Simulation summary

According to r2SCAN+U, BaSrLaWO6 (P-1, no. 2) has a rms displacement at 298 K (Ba, a) of 0.094 Å, a rms displacement at 298 K (Ba, b) of 0.097 Å, a rms displacement at 298 K (Ba, c) of 0.085 Å, a rms displacement at 298 K (Sr, a) of 0.115 Å, a rms displacement at 298 K (Sr, b) of 0.106 Å and a rms displacement at 298 K (Sr, c) of 0.128 Å.
According to r2SCAN+rVV10, MgHgTe2 (I-42d) has a rms displacement at 298 K (Mg, c) of 0.150 Å, a rms displacement at 298 K (Mg, perpendicular to c) of 0.150 Å, a rms displacement at 298 K (Hg, c) of 0.183 Å, a rms displacement at 298 K (Hg, perpendicular to c) of 0.193 Å, a rms displacement at 298 K (Te, c) of 0.140 Å and a rms displacement at 298 K (Te, perpendicular to c) of 0.141 Å.
According to r2SCAN+U, CoTeO4 (P21/c) has a rms displacement at 298 K (Co, a) of 0.070 Å, a rms displacement at 298 K (Co, b) of 0.074 Å, a rms displacement at 298 K (Co, c) of 0.070 Å, a rms displacement at 298 K (Te, a) of 0.053 Å, a rms displacement at 298 K (Te, b) of 0.051 Å and a rms displacement at 298 K (Te, c) of 0.050 Å.
According to r2SCAN+rVV10, SrAl2Te4 (P4/nbm, no. 125) has a rms displacement at 298 K (Sr, c) of 0.150 Å, a rms displacement at 298 K (Sr, perpendicular to c) of 0.124 Å, a rms displacement at 298 K (Al, c) of 0.096 Å, a rms displacement at 298 K (Al, perpendicular to c) of 0.120 Å, a rms displacement at 298 K (Te, c) of 0.105 Å and a rms displacement at 298 K (Te, perpendicular to c) of 0.117 Å.
According to r2SCAN meta-GGA, SrMg2Al2N4 (Cm, no. 8) has a rms displacement at 298 K (Sr, a) of 0.077 Å, a rms displacement at 298 K (Sr, b) of 0.078 Å, a rms displacement at 298 K (Sr, c) of 0.077 Å, a rms displacement at 298 K (Mg, a) of 0.070 Å, a rms displacement at 298 K (Mg, b) of 0.065 Å and a rms displacement at 298 K (Mg, c) of 0.072 Å.
According to r2SCAN+U, La3CoO6 (Cmc21, no. 36) has a rms displacement at 298 K (O, a) of 0.098 Å, a rms displacement at 298 K (O, b) of 0.091 Å and a rms displacement at 298 K (O, c) of 0.087 Å.
At the r2SCAN meta-GGA level, Ag3GeSe2S2 (C2, no. 5) shows a rms displacement at 298 K (Ag, a) of 0.182 Å, a rms displacement at 298 K (Ag, b) of 0.190 Å, a rms displacement at 298 K (Ag, c) of 0.186 Å, a rms displacement at 298 K (Ge, a) of 0.127 Å, a rms displacement at 298 K (Ge, b) of 0.128 Å and a rms displacement at 298 K (Ge, c) of 0.126 Å.
According to r2SCAN+U+rVV10, V(BF4)2 (C2/m) has a rms displacement at 298 K (V, a) of 0.123 Å, a rms displacement at 298 K (V, b) of 0.164 Å, a rms displacement at 298 K (V, c) of 0.101 Å, a rms displacement at 298 K (B, a) of 0.120 Å, a rms displacement at 298 K (B, b) of 0.152 Å and a rms displacement at 298 K (B, c) of 0.117 Å.
According to r2SCAN+U, CoCrF6 (P-1, no. 2) has a rms displacement at 298 K (F, a) of 0.100 Å, a rms displacement at 298 K (F, b) of 0.099 Å and a rms displacement at 298 K (F, c) of 0.102 Å.
At the r2SCAN meta-GGA level, Sr3UZr2N6 (C2/m) shows a rms displacement at 298 K (Sr, a) of 0.070 Å, a rms displacement at 298 K (Sr, b) of 0.070 Å, a rms displacement at 298 K (Sr, c) of 0.068 Å, a rms displacement at 298 K (U, a) of 0.050 Å, a rms displacement at 298 K (U, b) of 0.049 Å and a rms displacement at 298 K (U, c) of 0.053 Å.
According to r2SCAN meta-GGA, MgGa2GeO6 (C2/c, no. 15) has a rms displacement at 298 K (Mg, a) of 0.136 Å, a rms displacement at 298 K (Mg, b) of 0.091 Å, a rms displacement at 298 K (Mg, c) of 0.076 Å, a rms displacement at 298 K (Ga, a) of 0.075 Å, a rms displacement at 298 K (Ga, b) of 0.074 Å and a rms displacement at 298 K (Ga, c) of 0.073 Å.
According to r2SCAN+U, Ca2Cr3O8 (P-1, no. 2) has a rms displacement at 298 K (Ca, a) of 0.081 Å, a rms displacement at 298 K (Ca, b) of 0.079 Å, a rms displacement at 298 K (Ca, c) of 0.078 Å, a rms displacement at 298 K (Cr, a) of 0.061 Å, a rms displacement at 298 K (Cr, b) of 0.066 Å and a rms displacement at 298 K (Cr, c) of 0.068 Å.